Simulation summary

* hexagonal La<sub>2</sub>Mn<sub>12</sub>P<sub>7</sub> (P-6, #174): r2SCAN mean Bader charge (La) 1.41 e, mean Bader charge (Mn) 0.62 e, mean Bader charge (P) -1.46 e
* tetragonal CsNaS (P4/nmm, #129): r2SCAN+rVV10 mean Bader charge (Cs) 0.74 e, mean Bader charge (Na) 0.82 e, mean Bader charge (S) -1.56 e